formula, symmetry, theory, net moment per formula unit [μB]
AgCuGa2O4, P-6m2, r2SCAN+rVV10, 0.00